compound  space group  method  cell volume V [Å³]  number of formula units Z  volume per atom [Å³]
V8MgO20  Pm, monoclinic  r²SCAN+rVV10  353.8  1  12.20